Calculated properties

[PBE+D3(BJ)] In3GaTe2Se2 (space group P3m1): unit cell volume = 246.4 Å³, number of formula units Z = 1
[r²SCAN] ScZr3N (space group Pmn21): unit cell volume = 194.6 Å³, number of atoms in the cell = 10